Simulation summary

Within DFT (PBE), hexagonal LaCuSi (P6<sub>3</sub>/mmc) is found to have a unit-cell volume (Z = 2) of 129.8 Å³ and a volume per atom of 21.63 Å³.
Within r2SCAN meta-GGA, trigonal tungstia (WO<sub>3</sub>) (P31m) is found to have a unit-cell volume of 181.7 Å³ and a number of atoms in the cell of 12.
Within GFN1-xTB (tight binding), trigonal Ga<sub>3</sub>Al<sub>2</sub>BP<sub>6</sub> (P3m1) is found to have a unit-cell volume (12 atoms) of 244.8 Å³ and a volume per atom of 20.40 Å³.
Within r2SCAN+rVV10, triclinic AgCuCdSiTeSe<sub>3</sub> (P1) is found to have a unit-cell volume (8 atoms) of 199.3 Å³ and a volume per atom of 24.91 Å³.
Within vdW-DF3-opt2, monoclinic Sb<sub>2</sub>P<sub>9</sub> (C2/c) is found to have a unit-cell volume of 2111 Å³ and a number of formula units Z of 8.
Within DFT (PBE), reidite-type hafnium(IV) silicate is found to have a unit-cell volume (24 atoms) of 238.8 Å³.
tetragonal Ce<sub>2</sub>PbH<sub>2</sub> (I4/mmm) was studied in r2SCAN meta-GGA, where its unit-cell volume equals 199.1 Å³ and its number of formula units Z equals 2.
Within revPBE, 2H-SiC (P63mc) is found to have a unit-cell volume (4 atoms) of 42.79 Å³ and a volume per atom of 10.70 Å³.
Within SevenNet-l3i5 (machine-learned potential), rhombohedral InTaF<sub>6</sub> (R-3m) is found to have a unit-cell volume (hexagonal axes) of 437.4 Å³, a number of formula units Z of 3 and a volume per atom of 18.22 Å³.
monoclinic KHgScSe<sub>3</sub> (P2<sub>1</sub>/m) was studied in r2SCAN+rVV10, where its unit-cell volume (12 atoms) equals 332.4 Å³.
orthorhombic Ta<sub>3</sub>NbS<sub>10</sub> (Pmm2) was studied in SevenNet-0 (machine-learned potential), where its unit-cell volume equals 317.9 Å³ and its number of formula units Z equals 1.
K3GaF6 (P21/c) was studied in r2SCAN meta-GGA, where its unit-cell volume (Z = 2) equals 322.0 Å³.
Within r2SCAN meta-GGA, monoclinic LaBN<sub>2</sub> (P2<sub>1</sub>) is found to have a unit-cell volume of 105.2 Å³ and a number of formula units Z of 2.
Within PET-OMat-S (machine-learned potential), trigonal Co<sub>2</sub>Al<sub>3</sub> (P-3m1) is found to have a unit-cell volume of 68.33 Å³ and a number of formula units Z of 1.
Within PET-OMat-S (machine-learned potential), monoclinic WTaSiGe<sub>3</sub> (C2) is found to have a unit-cell volume (Z = 2) of 186.4 Å³.
trigonal Ni<sub>3</sub>ZnAl<sub>6</sub> (P-3m1) was studied in DFT (PBEsol), where its unit-cell volume (Z = 2) equals 280.6 Å³.